Calculated properties

Within rVV10, tetragonal FeMnTe2 in No. 115 (remark: doubtful: the cells may be in different spin or electronic states, so their differences needn't come from the stated change) is found to have a unit cell volume (4 atoms) of 90.24 Å³ and a volume per atom of 22.56 Å³.
tetragonal NbHfPb2O6 in No. 123 was studied in PBE, where its unit cell volume equals 139.8 Å³ and its number of atoms in the cell equals 10.
rhombohedral Cd4S3Te in No. 166 was studied in r²SCAN (remark: doubtful), where its unit cell volume (hexagonal axes) equals 530.9 Å³ and its number of formula units Z equals 3.
chalcopyrite CdSiAs2 was studied in PET-OMat-S (machine-learned potential), where its conventional cell volume (Z = 4) equals 397.1 Å³.